Calculated properties

When Mg4H5F3 (space group Imm2, #44) is calculated with DFT-PBEsol, the total (electronic + ionic) dielectric constant is 8.0.
We ran DFT-PBE on AlGaF6 (space group R-3, #148) and found that its total (electronic + ionic) dielectric constant is 5.8.